Calculated properties

r2SCAN+rVV10 gives NaAl2SnP3 in R3m a net magnetic moment of 0.00 μB per formula unit.

r2SCAN+rVV10 predicts that Tl4OCl2 in P4/mmm has a total spin moment per formula unit of 0.00 μB.